* Nb<sub>2</sub>CBi<sub>2</sub> (R-3m): r²SCAN+rVV10 layer thickness between outermost nuclei 7.03 Å, layer strain when freed -0.2 %, layer spacing in the crystal 10.85 Å, shortest contact between layers 4.29 Å